Calculated properties

HSE run on zinc-blende beryllium sulfide finished: E_form = -1.2 eV/atom [experiment: formation enthalpy -56.1 kcal/mol (298 K)]